Calculated properties

Ti₄AlGe₇ (space group #119)
functional: DFT (r2SCAN)
density of states at the Fermi level: 0.22 per eV per atom

Ba₂SiSe₄ (space group #11), point defect Hᵢ
functional: r2SCAN+rVV10 with HSE06 band edges
(-/+) thermodynamic transition level above the valence band edge: 1.58 eV
(-/+) thermodynamic transition level below the conduction band edge: 1.67 eV